Simulation summary

Q: What does r2SCAN give for LaCO (C2/m)?
A: The cell volume V (12 atoms) is 206.9 Å³.

Q: What does PBEsol give for K2TeBrF6 (Fm-3m)?
A: The volume of the unit cell (Z = 4) is 939.8 Å³.

Task: estimate the PBEsol result for the strontium titanium tin oxide SrTiSn2O6 (P4mm).
Answer: unit cell volume 128.5 Å³ and number of atoms in the cell 10

Q: What does LAK give for luzonite-type InGa3P4 (P-43m)?
A: The cell volume V (8 atoms) is 179.4 Å³.

Task: estimate the r2SCAN result for thorium dinitride (Pa-3).
Answer: conventional cell volume (12 atoms) 178.3 Å³ and volume per atom 14.86 Å³

Task: estimate the r2SCAN result for ordered Mg0.5Zn0.5S0.25Te0.75 (Cm).
Answer: unit cell volume (16 atoms) 453.2 Å³

Q: What does HSE06 give for Nb3Cu (Pm-3n)?
A: The unit cell volume (8 atoms) is 132.1 Å³ and the volume per atom is 16.51 Å³.

Q: What does r2SCAN give for Nd2Ir (Pnma)?
A: The volume of the conventional unit cell (12 atoms) is 319.8 Å³.

Task: estimate the RPBE result for the niobium germanide Nb5Ge3 (I4/mcm).
Answer: unit cell volume 548.2 Å³ and number of formula units Z 4

Q: What does r2SCAN give for the scandium germanide Sc2Ge5 (P-4m2)?
A: The cell volume V (Z = 1) is 134.0 Å³ and the volume per atom is 19.14 Å³.

Task: estimate the PBEsol result for AgSi3 (P-6m2).
Answer: cell volume 60.39 Å³ and number of atoms in the cell 4

Q: What does PET-MAD-S 1.6+D3(BJ) (machine-learned potential) give for platinum disulphide (P-3m1) (remark: doubtful: it relaxed to a cell whose proportions differ from the given one's by over 8%)?
A: The volume of the conventional unit cell is 55.56 Å³ and the number of formula units Z is 1.

Task: estimate the r2SCAN result for AgHF2 (P4/mbm).
Answer: cell volume V 89.12 Å³ and number of formula units Z 2

Task: estimate the MACE-MPA-0 (machine-learned potential) result for lead(II) zirconate (P21/m).
Answer: cell volume V (Z = 2) 145.5 Å³

Q: What does PBEsol give for intermetallic CoCu3Al (I4mm)?
A: The unit cell volume is 116.7 Å³ and the number of formula units Z is 2.

Task: estimate the WC result for barium aluminum sulfide (I422).
Answer: cell volume 348.8 Å³, number of formula units Z 2 and volume per atom 24.91 Å³

Task: estimate the r2SCAN+U result for manganic fluoride (R3).
Answer: unit cell volume (hexagonal axes, Z = 6) 330.5 Å³

Q: What does r2SCAN+D3(BJ) give for CClF3 (Cmc21) (remark: doubtful: two programs disagree under rev-vdW-DF2)?
A: The unit cell volume is 304.2 Å³, the number of atoms in the cell is 20 and the volume per atom is 15.21 Å³.

Q: What does r2SCAN give for Re10OsC3N2 (P3m1)?
A: The unit cell volume (Z = 1) is 186.2 Å³.

Q: What does PET-MAD-S 1.6 (machine-learned potential) give for the indium gallium nitride In5Ga3N8 (Cmm2)?
A: The unit-cell volume is 444.6 Å³ and the number of formula units Z is 2.

Task: estimate the SevenNet-0 (machine-learned potential) result for CoNiGeSi (Pmn21).
Answer: volume of the unit cell (8 atoms) 100.8 Å³

Task: estimate the rev-vdW-DF2 result for the strontium thallium nitride Sr2Tl2N (Pmmn).
Answer: cell volume (Z = 2) 263.9 Å³ and volume per atom 26.39 Å³

Q: What does r2SCAN give for the lanthanum lutetium arsenide La5LuAs6 (C2/m)?
A: The volume of the conventional unit cell is 686.8 Å³ and the number of formula units Z is 2.

Q: What does r2SCAN+D4 give for AuSbTe (Pc)?
A: The volume of the conventional unit cell (Z = 2) is 175.7 Å³ and the volume per atom is 29.29 Å³.